Within PBEsol+DMFT, ScIrCoSn (space group F-43m, cubic) is found to have an electronic heat capacity coefficient γ of 33.668 mJ/(mol K²).
Fe2CoSi (space group C2/m, monoclinic) was studied in PBEsol+DMFT, where its electronic heat capacity coefficient γ equals 82.12 mJ/(mol K²).
rhombohedral Ni3C ([11-20] axis strained uniaxially by -1%) was studied in PBEsol+DMFT, where its electronic heat capacity coefficient γ equals 8.708 mJ/(mol K²).
Lu2IrCo (space group P4/mmm) (at 2.5 GPa) was studied in PBEsol+DMFT, where its electronic heat capacity coefficient γ equals 10.112 mJ/(mol K²).